Calculated properties

Task: estimate the r2SCAN meta-GGA result for Zr₂Zn₃Al₃ (#47).
Answer: energy above hull 6 meV/atom, cohesive energy 3.81 eV/atom, states at Fermi level 0.28 per eV per atom, unenhanced Sommerfeld coefficient 5.36 mJ/(mol K²) and density 5.74 g/cm³

Task: estimate the r²SCAN+rVV10 result for YZrBi (#129).
Answer: energy above hull 39 meV/atom, cohesive energy 5.01 eV/atom, states at Fermi level 0.76 per eV per atom, unenhanced Sommerfeld coefficient 5.37 mJ/(mol K²), density 8.16 g/cm³ and formation energy with spin-orbit coupling -0.694 eV/atom

Task: estimate the r2SCAN meta-GGA result for V₆MnCo (#123).
Answer: energy above hull 51 meV/atom, cohesive energy 4.58 eV/atom, states at Fermi level 0.58 per eV per atom, unenhanced Sommerfeld coefficient 10.88 mJ/(mol K²) and density 6.97 g/cm³

Q: What does r2SCAN meta-GGA give for CaLaAgAu (#216)?
A: The energy above hull is 16 meV/atom, the cohesive energy is 3.66 eV/atom, the states at Fermi level is 0.73 per eV per atom, the unenhanced Sommerfeld coefficient is 6.88 mJ/(mol K²), the density is 7.83 g/cm³ and the formation energy with spin-orbit coupling is -0.596 eV/atom.

Q: What does r2SCAN meta-GGA give for Ta₆VW (#139)?
A: The energy above hull is 37 meV/atom, the cohesive energy is 7.58 eV/atom, the states at Fermi level is 0.89 per eV per atom, the unenhanced Sommerfeld coefficient is 16.80 mJ/(mol K²), the density is 15.83 g/cm³ and the formation energy with spin-orbit coupling is -0.032 eV/atom.

Q: What does r2SCAN meta-GGA give for V2GeN (R-3m)?
A: The energy above hull is 67 meV/atom, the cohesive energy is 5.29 eV/atom, the states at Fermi level is 0.52 per eV per atom, the unenhanced Sommerfeld coefficient is 4.88 mJ/(mol K²) and the density is 6.45 g/cm³.

Task: estimate the r2SCAN meta-GGA result for La2YMg (I4/mmm).
Answer: energy above hull 16 meV/atom, cohesive energy 3.48 eV/atom, states at Fermi level 0.92 per eV per atom, unenhanced Sommerfeld coefficient 8.64 mJ/(mol K²) and density 4.81 g/cm³

Task: estimate the r2SCAN meta-GGA result for AgAu5Ga (P4/mmm).
Answer: energy above hull 13 meV/atom, cohesive energy 3.35 eV/atom, states at Fermi level 0.29 per eV per atom, unenhanced Sommerfeld coefficient 4.76 mJ/(mol K²), density 15.33 g/cm³ and formation energy with spin-orbit coupling -0.086 eV/atom

Q: What does r2SCAN meta-GGA give for Sr2Cu4AlSi (P-3m1)?
A: The energy above hull is 8 meV/atom, the cohesive energy is 3.71 eV/atom, the states at Fermi level is 0.34 per eV per atom, the unenhanced Sommerfeld coefficient is 6.32 mJ/(mol K²) and the density is 4.95 g/cm³.

Q: What does r2SCAN meta-GGA give for Ca3FeN3 (P63/m)?
A: The energy above hull is 0.0 meV/atom, the cohesive energy is 4.54 eV/atom, the states at Fermi level is 0.16 per eV per atom, the unenhanced Sommerfeld coefficient is 2.59 mJ/(mol K²) and the density is 3.28 g/cm³.

Task: estimate the r2SCAN meta-GGA result for YbMgSi (#62).
Answer: energy above hull 13 meV/atom, cohesive energy 3.33 eV/atom, states at Fermi level 0.74 per eV per atom, unenhanced Sommerfeld coefficient 5.22 mJ/(mol K²), density 5.73 g/cm³ and formation energy with spin-orbit coupling -0.535 eV/atom

Task: estimate the r2SCAN meta-GGA result for Hf₃Cu₂Al₃ (#63).
Answer: energy above hull 61 meV/atom, cohesive energy 5.10 eV/atom, states at Fermi level 0.62 per eV per atom, unenhanced Sommerfeld coefficient 11.60 mJ/(mol K²), density 9.10 g/cm³ and formation energy with spin-orbit coupling -0.391 eV/atom

Task: estimate the r2SCAN meta-GGA result for Au₄SnGe (#2).
Answer: energy above hull 101 meV/atom, cohesive energy 3.41 eV/atom, states at Fermi level 0.31 per eV per atom, unenhanced Sommerfeld coefficient 4.32 mJ/(mol K²), density 13.43 g/cm³ and formation energy with spin-orbit coupling 0.066 eV/atom

Task: estimate the r2SCAN meta-GGA result for Pd₃Bi₂Sb₂ (#12).
Answer: energy above hull 89 meV/atom, cohesive energy 3.38 eV/atom, states at Fermi level 0.40 per eV per atom, unenhanced Sommerfeld coefficient 6.51 mJ/(mol K²), density 9.97 g/cm³ and formation energy with spin-orbit coupling -0.213 eV/atom

Q: What does r2SCAN meta-GGA give for Sc4Co3Ag (P4/mmm)?
A: The energy above hull is 1 meV/atom, the cohesive energy is 4.46 eV/atom, the states at Fermi level is 0.39 per eV per atom, the unenhanced Sommerfeld coefficient is 7.36 mJ/(mol K²) and the density is 5.78 g/cm³.

Q: What does r2SCAN meta-GGA give for Co7Ni9 (Pm-3m)?
A: The energy above hull is 141 meV/atom, the cohesive energy is 4.57 eV/atom, the states at Fermi level is 1.02 per eV per atom, the unenhanced Sommerfeld coefficient is 38.4 mJ/(mol K²) and the density is 8.92 g/cm³.

Task: estimate the r2SCAN meta-GGA result for WBe12 (I4/mmm).
Answer: energy above hull 0.0 meV/atom, cohesive energy 4.23 eV/atom, states at Fermi level 0.09 per eV per atom, unenhanced Sommerfeld coefficient 2.9 mJ/(mol K²), density 4.47 g/cm³ and formation energy with spin-orbit coupling -0.101 eV/atom

Task: estimate the r2SCAN meta-GGA result for CaPd4As2 (Cmmm).
Answer: energy above hull 49 meV/atom, cohesive energy 4.12 eV/atom, states at Fermi level 0.39 per eV per atom, unenhanced Sommerfeld coefficient 6.37 mJ/(mol K²) and density 8.21 g/cm³

Task: estimate the r2SCAN meta-GGA result for ScZr2Co3 (P-3m1).
Answer: energy above hull 0.0 meV/atom, cohesive energy 5.27 eV/atom, states at Fermi level 0.42 per eV per atom, unenhanced Sommerfeld coefficient 5.94 mJ/(mol K²) and density 6.91 g/cm³

Q: What does r2SCAN meta-GGA give for CsCrN₂ (#227)?
A: The energy above hull is 0.0 meV/atom, the cohesive energy is 4.01 eV/atom, the states at Fermi level is 0.25 per eV per atom, the unenhanced Sommerfeld coefficient is 2.36 mJ/(mol K²) and the density is 5.14 g/cm³.

Q: What does r2SCAN meta-GGA give for La₂RuZnC (#123)?
A: The energy above hull is 65 meV/atom, the cohesive energy is 4.97 eV/atom, the states at Fermi level is 0.45 per eV per atom, the unenhanced Sommerfeld coefficient is 5.25 mJ/(mol K²) and the density is 6.83 g/cm³.

Task: estimate the r²SCAN+rVV10 result for Sr3Pd4Sb4 (Immm).
Answer: energy above hull 0.0 meV/atom, cohesive energy 4.09 eV/atom, states at Fermi level 0.41 per eV per atom, unenhanced Sommerfeld coefficient 10.6 mJ/(mol K²), density 7.05 g/cm³ and formation energy with spin-orbit coupling -0.918 eV/atom

Q: What does r2SCAN meta-GGA give for Ca2Pd4GaSi3 (P-4m2)?
A: The energy above hull is 30 meV/atom, the cohesive energy is 4.52 eV/atom, the states at Fermi level is 0.46 per eV per atom, the unenhanced Sommerfeld coefficient is 10.8 mJ/(mol K²) and the density is 6.18 g/cm³.

Q: What does r2SCAN meta-GGA give for Ag₂Au₆Zn₃ (#12)?
A: The energy above hull is 26 meV/atom, the cohesive energy is 2.93 eV/atom, the states at Fermi level is 0.25 per eV per atom, the unenhanced Sommerfeld coefficient is 6.4 mJ/(mol K²), the density is 14.56 g/cm³ and the formation energy with spin-orbit coupling is -0.144 eV/atom.

Task: estimate the r2SCAN meta-GGA result for Heusler Ru2TiGa (Fm-3m).
Answer: energy above hull 0.0 meV/atom, cohesive energy 5.71 eV/atom, states at Fermi level 0.79 per eV per atom, unenhanced Sommerfeld coefficient 7.48 mJ/(mol K²) and density 9.54 g/cm³

Q: What does r2SCAN meta-GGA give for YRh₄Ga₆ (#187)?
A: The energy above hull is 98 meV/atom, the cohesive energy is 4.58 eV/atom, the states at Fermi level is 0.36 per eV per atom, the unenhanced Sommerfeld coefficient is 9.3 mJ/(mol K²) and the density is 8.60 g/cm³.

Q: What does r2SCAN meta-GGA give for BaMg₃Au (#11)?
A: The energy above hull is 77 meV/atom, the cohesive energy is 2.44 eV/atom, the states at Fermi level is 0.46 per eV per atom, the unenhanced Sommerfeld coefficient is 5.45 mJ/(mol K²), the density is 4.96 g/cm³ and the formation energy with spin-orbit coupling is -0.324 eV/atom.

Task: estimate the r2SCAN meta-GGA result for Y₃MnGa₁₂ (#123).
Answer: energy above hull 73 meV/atom, cohesive energy 3.51 eV/atom, states at Fermi level 0.37 per eV per atom, unenhanced Sommerfeld coefficient 13.8 mJ/(mol K²) and density 6.57 g/cm³

Q: What does r2SCAN meta-GGA give for Ba₃Am₂O₇ (#139)?
A: The energy above hull is 14 meV/atom, the cohesive energy is 5.56 eV/atom, the states at Fermi level is 0.16 per eV per atom, the unenhanced Sommerfeld coefficient is 4.4 mJ/(mol K²), the density is 7.83 g/cm³ and the formation energy with spin-orbit coupling is -3.081 eV/atom.

Q: What does r2SCAN meta-GGA give for Nb₃Fe₈Cu (#160)?
A: The energy above hull is 54 meV/atom, the cohesive energy is 5.01 eV/atom, the states at Fermi level is 0.79 per eV per atom, the unenhanced Sommerfeld coefficient is 22.3 mJ/(mol K²) and the density is 8.29 g/cm³.

Task: estimate the r2SCAN meta-GGA result for V₆FeRu (#65).
Answer: energy above hull 28 meV/atom, cohesive energy 5.07 eV/atom, states at Fermi level 0.58 per eV per atom, unenhanced Sommerfeld coefficient 10.96 mJ/(mol K²) and density 7.50 g/cm³

Q: What does r2SCAN meta-GGA give for Zr₁₀Ge₆C (#162)?
A: The energy above hull is 0.0 meV/atom, the cohesive energy is 6.11 eV/atom, the states at Fermi level is 0.41 per eV per atom, the unenhanced Sommerfeld coefficient is 16.5 mJ/(mol K²) and the density is 7.12 g/cm³.